First-principles data

crystal  symmetry  method  result
AgAsP₂Se₆  R3̄, No. 148  r2SCAN+rVV10  single-layer thickness (outermost atoms, center to center) 3.50 angstrom; single-layer strain on separation from the parent crystal 0.0 %; centre-to-centre layer separation in the crystal 6.76 angstrom; closest atomic contact between neighboring layers 3.82 angstrom
CAs2O5  P1  r2SCAN+rVV10  single-layer thickness (outermost atoms, center to center) 3.09 angstrom; centre-to-centre layer separation in the crystal 3.92 angstrom; closest atomic contact between neighboring layers 2.78 angstrom
TlSnAsF₆  P3, No. 143  r2SCAN+rVV10  single-layer thickness (outermost atoms, center to center) 4.86 angstrom; single-layer strain on separation from the parent crystal -5.0 %; centre-to-centre layer separation in the crystal 4.27 angstrom; closest atomic contact between neighboring layers 2.53 angstrom